## CaIr$_{3}$ (space group #7)
r2SCAN meta-GGA results
volume of the unit cell: 841.0 Å³
number of atoms in the cell: 48
volume per atom: 17.52 Å³

## MgCdZn$_{4}$P$_{4}$ (space group #12)
DFT (PBEsol) results
unit cell volume (20 atoms): 348.1 Å³

## Sc$_{3}$AlN$_{4}$ (space group #65)
DFT (PBEsol) results
unit cell volume: 168.5 Å³
number of formula units Z: 2

## PdPt$_{9}$Zn$_{2}$ (space group #123)
r2SCAN meta-GGA results
unit-cell volume: 178.7 Å³
number of atoms in the cell: 12